Simulation summary

| crystal | space group | system | theory | bulk modulus [GPa] |
|---|---|---|---|---|
| Sc2OsPd | P4/mmm | on the lattice of Sc2OsNi | PET-OMat-S (machine-learned potential) | 169 |